r²SCAN run on AgCrIO₆ [P3̄1c, no. 163] finished: energy above hull = 66 meV/atom, cohesive energy = 3.60 eV/atom, states at Fermi level = 0.25 per eV per atom, unenhanced Sommerfeld coefficient = 5.22 mJ/(mol K²), density = 5.74 g/cm³, formation energy with spin-orbit coupling = -0.854 eV/atom
r²SCAN run on Mg2ZrIr2 [Cmmm] finished: energy above hull = 103 meV/atom, cohesive energy = 5.25 eV/atom, states at Fermi level = 0.30 per eV per atom, unenhanced Sommerfeld coefficient = 3.60 mJ/(mol K²), density = 9.35 g/cm³, formation energy with spin-orbit coupling = -0.562 eV/atom
r²SCAN run on Sc-Cu compound Sc₂Cu₇ [R3̄m, no. 166] finished: energy above hull = 45 meV/atom, cohesive energy = 4.10 eV/atom, states at Fermi level = 0.68 per eV per atom, unenhanced Sommerfeld coefficient = 14.40 mJ/(mol K²), density = 7.05 g/cm³
r²SCAN run on TaMnFe₂C (tantalum manganese iron carbide) [P4/mmm, no. 123] finished: energy above hull = 326 meV/atom, cohesive energy = 5.58 eV/atom, states at Fermi level = 0.40 per eV per atom, unenhanced Sommerfeld coefficient = 4.75 mJ/(mol K²), density = 10.67 g/cm³, formation energy with spin-orbit coupling = 0.049 eV/atom
r²SCAN run on La-Pt-Al compound La₃Pt₂Al₉ [Immm, no. 71] finished: energy above hull = 70 meV/atom, cohesive energy = 4.69 eV/atom, states at Fermi level = 0.39 per eV per atom, unenhanced Sommerfeld coefficient = 12.9 mJ/(mol K²), density = 6.10 g/cm³, formation energy with spin-orbit coupling = -0.726 eV/atom
r²SCAN run on IrAl₆Ge₂ (iridium aluminum germanide) [P6̄2m, no. 189] finished: energy above hull = 72 meV/atom, cohesive energy = 4.32 eV/atom, states at Fermi level = 0.16 per eV per atom, unenhanced Sommerfeld coefficient = 3.51 mJ/(mol K²), density = 5.58 g/cm³, formation energy with spin-orbit coupling = -0.270 eV/atom
r²SCAN run on Y-Mg-Pt compound YMg₅Pt₂ [Immm, no. 71] finished: energy above hull = 49 meV/atom, cohesive energy = 3.65 eV/atom, states at Fermi level = 0.45 per eV per atom, unenhanced Sommerfeld coefficient = 8.48 mJ/(mol K²), density = 5.99 g/cm³, formation energy with spin-orbit coupling = -0.628 eV/atom
r²SCAN run on GdRu2Si2 [I4/mmm] finished: energy above hull = 0.0 meV/atom, cohesive energy = 6.13 eV/atom, states at Fermi level = 0.46 per eV per atom, unenhanced Sommerfeld coefficient = 5.40 mJ/(mol K²), density = 8.25 g/cm³
r²SCAN run on Mn-Pd-Bi compound MnPd₉Bi₂ [P4/mmm, no. 123] finished: energy above hull = 0.0 meV/atom, cohesive energy = 4.01 eV/atom, states at Fermi level = 0.23 per eV per atom, unenhanced Sommerfeld coefficient = 6.5 mJ/(mol K²), density = 12.05 g/cm³, formation energy with spin-orbit coupling = -0.250 eV/atom
r²SCAN run on Nb3Co8Pt [P3m1] finished: energy above hull = 8 meV/atom, cohesive energy = 5.39 eV/atom, states at Fermi level = 0.95 per eV per atom, unenhanced Sommerfeld coefficient = 27.0 mJ/(mol K²), density = 10.25 g/cm³, formation energy with spin-orbit coupling = -0.152 eV/atom
r²SCAN run on Zr₄GeN₂S [P6̄m2, no. 187] finished: energy above hull = 116 meV/atom, cohesive energy = 6.44 eV/atom, states at Fermi level = 0.52 per eV per atom, unenhanced Sommerfeld coefficient = 9.92 mJ/(mol K²), density = 6.69 g/cm³
r²SCAN run on Ag-Zn-Al compound Ag₃Zn₆Al [P2₁/m, no. 11] finished: energy above hull = 18 meV/atom, cohesive energy = 2.13 eV/atom, states at Fermi level = 0.24 per eV per atom, unenhanced Sommerfeld coefficient = 5.6 mJ/(mol K²), density = 8.15 g/cm³
r²SCAN run on Hf₃PdAl₃Ge₂ (hafnium palladium aluminum germanide) [P6̄2m, no. 189] finished: energy above hull = 95 meV/atom, cohesive energy = 5.24 eV/atom, states at Fermi level = 0.48 per eV per atom, unenhanced Sommerfeld coefficient = 10.17 mJ/(mol K²), density = 9.38 g/cm³, formation energy with spin-orbit coupling = -0.611 eV/atom
r2SCAN+rVV10 run on LaSnOSe₂ [P4/nmm, no. 129] finished: energy above hull = 36 meV/atom, cohesive energy = 5.11 eV/atom, states at Fermi level = 0.16 per eV per atom, unenhanced Sommerfeld coefficient = 1.95 mJ/(mol K²), density = 6.07 g/cm³, formation energy with spin-orbit coupling = -1.921 eV/atom
r²SCAN run on Sc-Pt-Ga compound Sc₂Pt₂Ga [Immm, no. 71] finished: energy above hull = 72 meV/atom, cohesive energy = 5.60 eV/atom, states at Fermi level = 0.51 per eV per atom, unenhanced Sommerfeld coefficient = 6.05 mJ/(mol K²), density = 10.06 g/cm³, formation energy with spin-orbit coupling = -1.136 eV/atom
r²SCAN run on Y₃NiSe₂ (yttrium nickel selenide) [Immm, no. 71] finished: energy above hull = 78 meV/atom, cohesive energy = 5.11 eV/atom, states at Fermi level = 0.47 per eV per atom, unenhanced Sommerfeld coefficient = 6.60 mJ/(mol K²), density = 5.64 g/cm³